Calculated properties

| formula | space group | case | functional | remark | average volume per atom [Å³/atom] |
|---|---|---|---|---|---|
| In<sub>2</sub>Sc<sub>2</sub>Ni intermetallic | #69 | - | r2SCAN | doubtful: the k-mesh, or the interpolation on it, may be too coarse | 20.3 |
| LiYMgWN<sub>4</sub> | #33 | - | r2SCAN | - | 13.8 |
| AlTa<sub>0.1</sub>Nb<sub>0.9</sub>O<sub>4</sub> | #12 | randomly substituted solid solution | r2SCAN | - | 11.8 |
| IrPd3Ge4 | Pm | - | PBEsol | - | 15.7 |
| VNi<sub>5</sub>Cu<sub>2</sub> intermetallic | #139 | - | r2SCAN | - | 10.9 |
| ordered Ag<sub>2</sub>HgSi<sub>0.5</sub>Ge<sub>0.5</sub>Se<sub>2</sub>Te<sub>2</sub> | #5 | - | MACE-MPA-0 (machine-learned potential) | - | 30.2 |
| Ca3Pd8Cu | R3m | - | r2SCAN | - | 18.1 |
| Sn3Si2 | Imm2 | +0.5% uniaxial strain along [010] | HSE12s | - | 28.5 |